First-principles data

ZrTiS$_{4}$ (P$\bar{3}$m1) was studied in PBE+D3(BJ), where its cell volume equals 238.3 Å³ and its number of atoms in the cell equals 12.
Within r²SCAN, ScNb2Fe9 (R-3m) is found to have a unit cell volume (hexagonal axes) of 489.6 Å³, a number of formula units Z of 3 and a volume per atom of 13.60 Å³.
Within GGA-PBE, Ca$_{3}$BN$_{3}$ (P4/mmm) is found to have a volume of the unit cell of 104.6 Å³ and a number of atoms in the cell of 7.
AlKTe$_{2}$ (C2) was studied in r²SCAN, where its volume of the unit cell (16 atoms) equals 687.0 Å³.